Simulation summary

formula	space group	method	result
Sn2SeTe	R-3m	PBE	conventional cell volume (hexagonal axes) 363.3 Å³; number of formula units Z 3
Ni3Mo2Al	P4/mmm	HSE06	conventional cell volume (6 atoms) 74.14 Å³; volume per atom 12.36 Å³